{"formula": "Sc2Ru5AlSi2", "sg": "P4/mbm", "xc": "r2SCAN", "resistivity times mean free path along worst axis [×10⁻¹⁶ Ω m²]": 25.3}
{"formula": "ZrCu2Zn9", "sg": "P6/mmm", "xc": "r2SCAN", "volume [Å³/atom]": 14.3}
{"formula": "SrCuSF", "sg": "P4/nmm", "xc": "r2SCAN", "bulk modulus [GPa]": 74}
{"formula": "LiNbCl6", "sg": "R-3", "case": "V_Li", "xc": "r2SCAN+rVV10 with HSE06 band edges", "remark": "The perfect crystal gains by a distortion that a defect or a carrier set off in another calculation, so it is probably unstable at 0 K, and these numbers are for the undistorted form", "transition level above valence band (+1/0) [eV]": 0.72, "transition level below conduction band (+1/0) [eV]": 2.41, "transition level above valence band (0/-1) [eV]": 0.92, "transition level below conduction band (0/-1) [eV]": 2.21}
{"formula": "CsVO3", "sg": "Pbcm", "xc": "RPBE", "remark": "it relaxed far from the starting structure", "formation energy [eV/atom]": -2.32}
{"formula": "TaNiSe3", "sg": "Ama2", "xc": "r2SCAN+rVV10", "resistivity times mean free path along worst axis [×10⁻¹⁶ Ω m²]": 91.8}
{"formula": "In3Sn2", "sg": "Immm", "xc": "r2SCAN", "resistivity times mean free path along worst axis [×10⁻¹⁶ Ω m²]": 8.53}
{"formula": "CdFe2AsO4", "sg": "C2/c", "xc": "r2SCAN+U", "electrons per atom (filled shells, As 4p)": 2.1, "band centre from the valence band top (filled shells, As 4p) [eV]": -4.53, "electrons per atom (filled shells, O 2p)": 5.1, "band centre from the valence band top (filled shells, O 2p) [eV]": -4.64}
{"formula": "Ta2HfVN4", "sg": "P4mm", "xc": "PBEsol", "bulk modulus [GPa]": 320}
{"formula": "ScZnAlO4", "sg": "R3m", "case": "+2.4% uniaxial strain parallel to [0001]", "xc": "PBEsol", "calculated band gap [eV]": 3.05}
{"formula": "ordered Mg0.5Zn0.5S (100)", "sg": "P-4m2", "case": "MgS-terminated, with ZnS beneath, from the bulk band edges", "xc": "r2SCAN", "surface ionization energy [eV]": 6.22}
{"formula": "columbite MgNb2O6", "case": "Pm_Mg", "xc": "r2SCAN with HSE06 band edges", "remark": "further charges may be stable", "emission width at 300 K (hole capture at charge 0) [eV]": 0.64}
{"formula": "Ti6Mn5Si", "sg": "Pmmn", "xc": "r2SCAN", "log moment slope with log volume": 3.68, "hydrostatic bulk modulus [GPa]": 122}
{"formula": "BeGeAsP", "sg": "Cc", "case": "temperature: 300 K", "xc": "r2SCAN", "lattice thermal conductivity [W/(m K)]": 48, "isotopically pure lattice thermal conductivity [W/(m K)]": 52, "lattice thermal conductivity in 100 nm grains [W/(m K)]": 14, "lattice thermal diffusivity [mm²/s]": 26, "isochoric heat capacity [MJ/(m³ K)]": 1.83, "heat capacity weighted anharmonic linewidth percent of frequency": 0.30}
{"formula": "Na2S5", "sg": "Pnma", "case": "holes", "xc": "r2SCAN+SOC", "Seebeck coefficient at 300 K (doping 1e+18 per cm³) [μV/K]": 643, "Seebeck coefficient at 300 K (doping 1e+19 per cm³) [μV/K]": 445, "Seebeck coefficient at 300 K (doping 1e+20 per cm³) [μV/K]": 252, "Seebeck coefficient at 300 K (doping 1e+21 per cm³) [μV/K]": 78}
{"formula": "Ba2BiSbO6", "sg": "Fm-3m", "xc": "r2SCAN", "remark": "has imaginary modes; without LO-TO splitting", "highest zone-center phonon frequency [cm-1]": 708}